| Formula | Space group | System | Method | Remark | Result |
|---|---|---|---|---|---|
| ZnRh$_3$Sr$_2$ | R-3m | - | PBEsol+DMFT | - | largest screened d-shell local moment in the paramagnetic phase 0.118 μ_B; largest instantaneous d-shell moment m$_{inst}$ 1.072 μ_B; effective mass enhancement 1.223 |
| Rb2LiCrI6 | P-3m1 | (10-10) surface, 13.6 Å film | PBEsol+DMFT | - | largest screened d-shell local moment in the paramagnetic phase 3.376 μ_B; largest instantaneous d-shell moment m$_{inst}$ 3.555 μ_B |
| AlCu$_2$Co$_2$Ir | Imm2 | - | PBEsol+DMFT | - | largest screened d-shell local moment in the paramagnetic phase 1.032 μ_B; largest instantaneous d-shell moment m$_{inst}$ 1.646 μ_B; effective mass enhancement 2.703 |
| lanthanum nickel borocarbide | I4/mmm | - | PBEsol+DMFT | - | largest screened d-shell local moment in the paramagnetic phase 0.057 μ_B; largest instantaneous d-shell moment m$_{inst}$ 1.024 μ_B; effective mass enhancement 1.174 |
| TiZrC | C2/m | - | PBEsol+DMFT | - | largest screened d-shell local moment in the paramagnetic phase 0.110 μ_B; largest instantaneous d-shell moment m$_{inst}$ 1.554 μ_B; effective mass enhancement 1.079 |
| RuRhCo4 | C2/m | - | PBEsol+DMFT | - | largest screened d-shell local moment in the paramagnetic phase 1.285 μ_B; largest instantaneous d-shell moment m$_{inst}$ 1.816 μ_B; effective mass enhancement 2.813 |
| Pt$_9$MnTa$_2$ | P4/mmm | at the lattice parameters of Zr$_2$MnPt$_9$ | PBEsol+DMFT | - | largest screened d-shell local moment in the paramagnetic phase 4.162 μ_B; largest instantaneous d-shell moment m$_{inst}$ 4.232 μ_B |
| TiMnIrCu | P42/mmc | - | PBEsol+DMFT | - | largest screened d-shell local moment in the paramagnetic phase 3.012 μ_B; largest instantaneous d-shell moment m$_{inst}$ 3.313 μ_B |
| NiRhAl4 | P4/mmm | - | PBEsol+DMFT | - | largest screened d-shell local moment in the paramagnetic phase 0.038 μ_B; largest instantaneous d-shell moment m$_{inst}$ 1.058 μ_B; effective mass enhancement 1.044 |
| Li2CrO2 | P-3m1 | - | PBEsol+DMFT | not the ground state | largest screened d-shell local moment in the paramagnetic phase 2.926 μ_B; largest instantaneous d-shell moment m$_{inst}$ 3.065 μ_B |
| Mn2CoSn | F-43m | (110) surface, 6.3 Å film | PBEsol+DMFT | - | largest screened d-shell local moment in the paramagnetic phase 3.597 μ_B; largest instantaneous d-shell moment m$_{inst}$ 3.734 μ_B |
| ZnMnBaF$_6$ | P312 | neutral F monovacancy ($\mathrm{V_{F}}$), cell size N$_{atoms}$ = 27 | PBEsol+DMFT | - | largest screened d-shell local moment in the paramagnetic phase 4.923 μ_B; largest instantaneous d-shell moment m$_{inst}$ 4.930 μ_B |
| RuScK$_2$O$_6$ | Fm-3m | K-site Ba ($\mathrm{Ba_{K}}$), 1 out of 8 | PBEsol+DMFT | - | largest screened d-shell local moment in the paramagnetic phase 0.481 μ_B; largest instantaneous d-shell moment m$_{inst}$ 1.761 μ_B |
| Au$_3$Mo | I4/mmm | - | PBEsol+DMFT | - | largest screened d-shell local moment in the paramagnetic phase 1.542 μ_B; largest instantaneous d-shell moment m$_{inst}$ 2.402 μ_B |
| VSiP | P4/nmm | at the lattice parameters of TaSiP | PBEsol+DMFT | - | largest screened d-shell local moment in the paramagnetic phase 0.136 μ_B; largest instantaneous d-shell moment m$_{inst}$ 1.839 μ_B; effective mass enhancement 1.206 |
| Cu$_4$MnSc$_5$ | P4/mmm | - | PBEsol+DMFT | - | largest screened d-shell local moment in the paramagnetic phase 3.265 μ_B; largest instantaneous d-shell moment m$_{inst}$ 3.468 μ_B |
| CsCl-type nickel monoaluminide | - | - | PBEsol+DMFT | - | largest screened d-shell local moment in the paramagnetic phase 0.030 μ_B; largest instantaneous d-shell moment m$_{inst}$ 0.929 μ_B; effective mass enhancement 1.156 |
| Ni$_7$Pt | P-6m2 | uniaxial [11-20] strain of +1.5%, laterally clamped | PBEsol+DMFT | - | largest screened d-shell local moment in the paramagnetic phase 0.450 μ_B; largest instantaneous d-shell moment m$_{inst}$ 1.050 μ_B; effective mass enhancement 2.293 |
| VMgSi | P4/nmm | at 4 gigapascals | PBEsol+DMFT | - | largest screened d-shell local moment in the paramagnetic phase 0.252 μ_B; largest instantaneous d-shell moment m$_{inst}$ 1.886 μ_B; effective mass enhancement 1.300 |
| Ir4CoAl5 | P4/mmm | +2.4% biaxial strain in the (001) plane, other dimensions held | PBEsol+DMFT | - | largest screened d-shell local moment in the paramagnetic phase 0.319 μ_B; largest instantaneous d-shell moment m$_{inst}$ 1.373 μ_B; effective mass enhancement 1.424 |
| GaZnCo$_4$N$_2$ | P-6m2 | - | PBEsol+DMFT | - | largest screened d-shell local moment in the paramagnetic phase 0.136 μ_B; largest instantaneous d-shell moment m$_{inst}$ 1.451 μ_B; effective mass enhancement 1.349 |
| half-Heusler IrNbGe | - | - | PBEsol+DMFT | - | largest screened d-shell local moment in the paramagnetic phase 0.022 μ_B; largest instantaneous d-shell moment m$_{inst}$ 1.680 μ_B |
| RuCo$_2$Cr | I-4m2 | - | PBEsol+DMFT | - | largest screened d-shell local moment in the paramagnetic phase 0.399 μ_B; largest instantaneous d-shell moment m$_{inst}$ 2.054 μ_B; effective mass enhancement 1.532 |
| Mn2Fe2Ge2N | C2/m | - | PBEsol+DMFT | - | largest screened d-shell local moment in the paramagnetic phase 0.975 μ_B; largest instantaneous d-shell moment m$_{inst}$ 2.184 μ_B; effective mass enhancement 2.341 |